Computed values

r2SCAN run on Co2VTiSi2 (Pmn21) finished: unit cell volume (12 atoms) = 147.1 Å³, volume per atom = 12.26 Å³
r2SCAN run on Au2Ag (I4/mmm) finished: unit cell volume (Z = 2) = 104.8 Å³
MACE-MPA-0 (machine-learned potential) run on TaNbO5 (Pmm2) finished: unit cell volume = 202.1 Å³, number of atoms in the cell = 14
PBEsol run on GaIn3N4 (P-4m2) finished: unit cell volume = 115.1 Å³, number of atoms in the cell = 8
PBE run on BaCl3 (R-3m) finished: unit cell volume (hexagonal axes, 12 atoms) = 326.8 Å³
r²SCAN+rVV10 run on SbC2N2F5 (Cmcm) finished: unit cell volume (40 atoms) = 631.6 Å³
r²SCAN+rVV10 run on Pd5GeSb (P4/mmm) finished: unit cell volume = 112.1 Å³, number of atoms in the cell = 7
PBEsol run on eta-Ta2N3 finished: unit cell volume = 196.8 Å³, number of formula units Z = 4
vdW-DF-cx run on hexagonal diamond Si (P63/mmc) finished: unit cell volume (4 atoms) = 82.40 Å³
PBEsol run on Ge5Si4C (Imm2) finished: unit cell volume = 378.7 Å³, number of atoms in the cell = 20, volume per atom = 18.93 Å³
r²SCAN+rVV10 run on CuAgCs2O4 (Amm2) finished: unit cell volume = 359.5 Å³, number of atoms in the cell = 16, volume per atom = 22.47 Å³
r2SCAN run on Sn2ZnMgAs4 (I-4) finished: unit cell volume = 423.3 Å³, number of formula units Z = 2